1. orthorhombic Nb3CoC (space group Cmcm): r2SCAN product of resistivity and electron mean free path along the least favourable axis 35.2 ×10⁻¹⁶ Ω m²
2. TaNi12In3 (space group P4/mmm): r2SCAN product of resistivity and electron mean free path along the least favourable axis 46.9 ×10⁻¹⁶ Ω m², spin polarization of the current 20 %
3. orthorhombic Ca3In11 (space group Immm): r2SCAN product of resistivity and electron mean free path along the least favourable axis 22.4 ×10⁻¹⁶ Ω m²
4. monoclinic Y2ZnIn2 (space group C2/m): r2SCAN product of resistivity and electron mean free path along the least favourable axis 30.1 ×10⁻¹⁶ Ω m², spin polarization of the current 12 %
5. tetragonal Zr4RhZn3 (space group P4/mmm): r2SCAN product of resistivity and electron mean free path along the least favourable axis 28.8 ×10⁻¹⁶ Ω m²
6. monoclinic Y6ZnSe3S2 (space group C2/m): r2SCAN product of resistivity and electron mean free path along the least favourable axis 32.5 ×10⁻¹⁶ Ω m²
7. SrAgGa (space group P63/mmc): r2SCAN product of resistivity and electron mean free path along the least favourable axis 12.7 ×10⁻¹⁶ Ω m²
8. FeTaNb2Se10 (space group Pm): r2SCAN+rVV10 product of resistivity and electron mean free path along the least favourable axis 628 ×10⁻¹⁶ Ω m², spin polarization of the current 20 %
9. Mn2GaC MAX phase (space group P63/mmc): r2SCAN product of resistivity and electron mean free path along the least favourable axis 25.5 ×10⁻¹⁶ Ω m²
10. monoclinic Ba2Mn2P2N (space group C2/m): r2SCAN product of resistivity and electron mean free path along the least favourable axis 809 ×10⁻¹⁶ Ω m²
11. tetragonal Y2MgFeC (space group P4/mmm): r2SCAN product of resistivity and electron mean free path along the least favourable axis 34.0 ×10⁻¹⁶ Ω m²
12. La2Rh3In (space group R-3m): r2SCAN product of resistivity and electron mean free path along the least favourable axis 22.7 ×10⁻¹⁶ Ω m²
13. rhombohedral Y2Rh2Cu15 (space group R-3m): r2SCAN product of resistivity and electron mean free path along the least favourable axis 18.0 ×10⁻¹⁶ Ω m²
14. tetragonal Cr3B2 (space group P4/mbm): r2SCAN product of resistivity and electron mean free path along the least favourable axis 16.6 ×10⁻¹⁶ Ω m², spin polarization of the current -27 %
15. monoclinic Ca2Ir2In (space group C2/c): r2SCAN product of resistivity and electron mean free path along the least favourable axis 36.3 ×10⁻¹⁶ Ω m²
16. tetragonal Sc2TaFe (space group P4mm): r2SCAN product of resistivity and electron mean free path along the least favourable axis 24.9 ×10⁻¹⁶ Ω m², spin polarization of the current 0.0 %
17. La8Ru3Rh2 (space group C2/m): r2SCAN product of resistivity and electron mean free path along the least favourable axis 60.8 ×10⁻¹⁶ Ω m²
18. rhombohedral YMg2Co9 (space group R-3m): r2SCAN product of resistivity and electron mean free path along the least favourable axis 19.3 ×10⁻¹⁶ Ω m², spin polarization of the current 61 %
19. rhombohedral BaAu9In2 (space group R-3m): r2SCAN product of resistivity and electron mean free path along the least favourable axis 23.7 ×10⁻¹⁶ Ω m²
20. tetragonal Pd2RhSn (space group I-4m2): r2SCAN product of resistivity and electron mean free path along the least favourable axis 13.5 ×10⁻¹⁶ Ω m²
21. orthorhombic Sc3Zn2Si3 (space group Cmcm): r2SCAN product of resistivity and electron mean free path along the least favourable axis 27.2 ×10⁻¹⁶ Ω m²
22. tetragonal Zr3TiRh4 (space group P4/mmm): r2SCAN product of resistivity and electron mean free path along the least favourable axis 10.0 ×10⁻¹⁶ Ω m²
23. tetragonal CaLa2SnO (space group P4/mmm): r2SCAN+rVV10 product of resistivity and electron mean free path along the least favourable axis 16.8 ×10⁻¹⁶ Ω m², spin polarization of the current -1 %
24. tetragonal NaSn5 (space group P-421m): r2SCAN product of resistivity and electron mean free path along the least favourable axis 546 ×10⁻¹⁶ Ω m²
25. trigonal W2Al (space group P-3m1): r2SCAN product of resistivity and electron mean free path along the least favourable axis 11.7 ×10⁻¹⁶ Ω m²
26. monoclinic La6AuAs5 (space group C2/m): r2SCAN+rVV10 product of resistivity and electron mean free path along the least favourable axis 58.1 ×10⁻¹⁶ Ω m²
27. monoclinic Y2AuSn (space group P21/m): r2SCAN product of resistivity and electron mean free path along the least favourable axis 38.9 ×10⁻¹⁶ Ω m²
28. tetragonal ScHf2Zr4Ti (space group P4/mmm): r2SCAN product of resistivity and electron mean free path along the least favourable axis 11.1 ×10⁻¹⁶ Ω m²
29. Zn8GaAl6 (space group P-3): r2SCAN product of resistivity and electron mean free path along the least favourable axis 10.5 ×10⁻¹⁶ Ω m²
30. rhombohedral Sc4AgAu2Ga (space group R-3m): r2SCAN product of resistivity and electron mean free path along the least favourable axis 13.4 ×10⁻¹⁶ Ω m²
31. tetragonal MgRh2Sn2 (space group P4/mbm): r2SCAN product of resistivity and electron mean free path along the least favourable axis 30.9 ×10⁻¹⁶ Ω m²
32. orthorhombic ZrSbSe (space group Immm): r2SCAN product of resistivity and electron mean free path along the least favourable axis 287 ×10⁻¹⁶ Ω m²